rev-vdW-DF2 run on In4Ga2N5As (P3m1) finished: unit cell volume (12 atoms) = 194.7 Å³
r2SCAN+rVV10 run on GeSeS3 (Pna21) finished: unit cell volume (20 atoms) = 510.6 Å³
DFT (r2SCAN) run on Cu4PbP10 (R3m) finished: unit cell volume (hexagonal axes) = 835.6 Å³, number of formula units Z = 3
DFT (PBEsol) run on IrRhAl4 (C2/m) finished: cell volume (Z = 2) = 167.1 Å³
r2SCAN+rVV10 run on Sn2OF2 (C2/m) finished: unit cell volume (Z = 4) = 357.9 Å³
vdW-DF-cx run on WOI4 (I4/m) finished: volume of the unit cell = 348.9 Å³, number of formula units Z = 2, volume per atom = 29.08 Å³
hybrid DFT (HSE06) run on PbO (Pbcm) finished: cell volume (Z = 4) = 174.1 Å³
DFT (PBE) run on Sn3Si2 (R3m) finished: unit cell volume (hexagonal axes) = 900.1 Å³, number of formula units Z = 6, volume per atom = 30.00 Å³
DFT (r2SCAN) run on Nb3CrN4 (R-3m) finished: unit cell volume (hexagonal axes, 24 atoms) = 247.8 Å³
DFT (PBE) run on Pt2GeSi (Pmn21) finished: volume of the conventional unit cell = 128.9 Å³, number of formula units Z = 2, volume per atom = 16.11 Å³
DFT (LDA) run on TiAl2 (P6222) finished: unit cell volume = 145.1 Å³, number of atoms in the cell = 9
DFT (r2SCAN) run on RhZn7 (Fm-3m) finished: cell volume = 441.1 Å³, number of formula units Z = 4
PET-OMAD-S (machine-learned potential) run on LuZnSn (F-43m) finished: cell volume = 269.4 Å³, number of atoms in the cell = 12
DFT (r2SCAN) run on ScZrCu2As3 (P63mc) finished: conventional cell volume = 255.9 Å³, number of formula units Z = 2
DFT (PBE) run on Pd5Ga3 (Pbam) finished: cell volume V = 240.7 Å³, number of atoms in the cell = 16
DFT (r2SCAN) run on Ti7WN8 (Fm-3m) finished: volume of the conventional unit cell = 610.6 Å³, number of formula units Z = 4, volume per atom = 9.540 Å³
DFT (r2SCAN) run on Hf2VN3 (Immm) finished: unit cell volume (12 atoms) = 132.5 Å³, volume per atom = 11.04 Å³
DFT (r2SCAN) run on La3Ga2P (Cmmm) finished: unit-cell volume (12 atoms) = 345.4 Å³
DFT (r2SCAN) run on Pd2As3N (P21) finished: volume of the conventional unit cell = 194.4 Å³, number of formula units Z = 2
hybrid DFT (HSE06) run on CsRbS (R-3m) finished: volume of the unit cell (hexagonal axes, 18 atoms) = 763.9 Å³
vdW-DF3-opt2 run on ZrRuIr2 (P4/mmm) finished: volume of the conventional unit cell = 61.56 Å³, number of formula units Z = 1
DFT (r2SCAN) run on Mn (Im-3m) finished: unit-cell volume = 29.84 Å³, number of atoms in the cell = 2
DFT (r2SCAN) run on Ra2ZrSe4 (I4/mmm) finished: conventional cell volume = 461.0 Å³, number of atoms in the cell = 14, volume per atom = 32.93 Å³
DFT (PBEsol) run on CdSe (I4/m) finished: conventional cell volume (Z = 8) = 536.8 Å³